Computed values

1. Sc2Se2Te (space group Immm): GGA-PBEsol calculated smallest direct gap 1.088 eV
2. BaO2 (space group Cmce): r²SCAN VB1–VB2 splitting 0.00 eV